Cu2GeS3 in Imm2
functional: r2SCAN meta-GGA
total magnetic moment: 0.00 μB per formula unit

tetragonal OPdSc2Y in P4/mmm, No. 123
functional: r2SCAN meta-GGA
total magnetic moment: 0.66 μB per formula unit